(110) Pt4AuCu surface (P4/mmm, #123), 5.9 Å film | AM05 | electron work function 5.37 eV